At the HSE06 level, a Sb monovacancy (VSb) in orthorhombic Ba2MgBiSb in Cmc2_1 (remark: further charges may be stable) shows a charge-state transition level (3+/2+) referenced to the VBM of 0.02 eV, a charge-state transition level (3+/2+) under the CBM of 1.18 eV, a charge-state transition level (2+/+) referenced to the VBM of 0.57 eV, a charge-state transition level (2+/+) under the CBM of 0.62 eV, a charge-state transition level (+/0) referenced to the VBM of 1.18 eV and a charge-state transition level (+/0) under the CBM of 0.02 eV.
At the DD-RSH-CAM level, a F-on-As antisite (FAs) in tetragonal BaZnAsF in P4/nmm (remark: further charges may be stable) shows a charge-state transition level (2+/0) referenced to the VBM of 0.74 eV and a charge-state transition level (2+/0) under the CBM of 0.71 eV.
At the r2SCAN level, the S–Mg complex (SO–MgSi) in alpha-quartz SiO2 shows a charge-state transition level (2+/0) referenced to the VBM of 1.70 eV, a charge-state transition level (0/−) referenced to the VBM of 2.94 eV and a charge-state transition level (−/2−) referenced to the VBM of 3.61 eV.
At the HSE06 level, the O self-interstitial (O_i) in zircon-type ScVO4 shows a charge-state transition level (2+/+) referenced to the VBM of 0.13 eV, a charge-state transition level (2+/+) under the CBM of 4.11 eV, a charge-state transition level (+/0) referenced to the VBM of 1.08 eV, a charge-state transition level (+/0) under the CBM of 3.17 eV, a charge-state transition level (0/2−) referenced to the VBM of 3.06 eV and a charge-state transition level (0/2−) under the CBM of 1.18 eV.
At the r2SCAN level, the Si–C complex (SiAl–CAl) in α-Al2O3 (remark: C_Al–Si_Al(-2) has rearranged away from the named sites; the host may rearrange around C_Al–Si_Al(-2)) shows a charge-state transition level (−/2−) referenced to the VBM of 4.86 eV.
At the HSE06 level, a C-for-As substitution (CAs) in tetragonal AgIn2AsS2 in I-4m2 shows a charge-state transition level (0/−) referenced to the VBM of 0.06 eV and a charge-state transition level (0/−) under the CBM of 0.74 eV.
At the HSE06 level, a Nb dopant on an In site in non-crystalline indium-gallium-zinc-oxygen (14.3 at.% In, 14.3 at.% Ga, 14.3 at.% Zn and 57.1 at.% O) (site-to-site average) (remark: this method failed its lab check; a learned potential made the glass; only 1 of 6 sites gave a value) shows a charge-state transition level (2+/+) referenced to the VBM of 2.90 eV and a charge-state transition level (2+/+) under the CBM of -0.13 eV.
At the DD-RSH-CAM level, a S monovacancy (VS) in cubic Zn4P6N12S in I-43m (remark: further charges may be stable) shows a charge-state transition level (2+/0) referenced to the VBM of 3.41 eV, a charge-state transition level (2+/0) under the CBM of 3.44 eV, a charge-state transition level (0/2−) referenced to the VBM of 5.19 eV and a charge-state transition level (0/2−) under the CBM of 1.65 eV.
According to r²SCAN with HSE06 band edges, Se on Zn's site in Zn3BeSe4 in P-43m (remark: further charges may be stable) has a charge-state transition level (2+/+) referenced to the VBM of 0.25 eV, a charge-state transition level (2+/+) under the CBM of 2.73 eV, a charge-state transition level (+/0) referenced to the VBM of 0.69 eV, a charge-state transition level (+/0) under the CBM of 2.29 eV, a charge-state transition level (0/2−) referenced to the VBM of 1.89 eV and a charge-state transition level (0/2−) under the CBM of 1.10 eV.
At the r²SCAN with HSE06 band edges level, a Hf monovacancy (VHf) in tetragonal Hf2ZrPt4Sb4 in I-42m shows a charge-state transition level (3−/4−) referenced to the VBM of 0.70 eV and a charge-state transition level (3−/4−) under the CBM of 0.76 eV.
At the r²SCAN+rVV10 with HSE06 band edges level, a Zr-on-Mo antisite (ZrMo) in monoclinic ZrMo2O8 in C2/m shows a charge-state transition level (4+/3+) referenced to the VBM of 1.27 eV, a charge-state transition level (4+/3+) under the CBM of 3.01 eV, a charge-state transition level (3+/2+) referenced to the VBM of 1.38 eV, a charge-state transition level (3+/2+) under the CBM of 2.90 eV, a charge-state transition level (2+/+) referenced to the VBM of 1.73 eV and a charge-state transition level (2+/+) under the CBM of 2.56 eV.
According to HSE06, a Te monovacancy (VTe) in orthorhombic ordered CdTe0.25Se0.75 in Pmm2 (remark: further charges may be stable) has a charge-state transition level (2+/0) referenced to the VBM of 1.00 eV and a charge-state transition level (2+/0) under the CBM of 0.28 eV.